Formula, Symmetry, Case, Method, Change of the cell's net moment with one Zn atom added [μB]
Sr2AuGe2, No. 12, Zn interstitial, r²SCAN, 0.00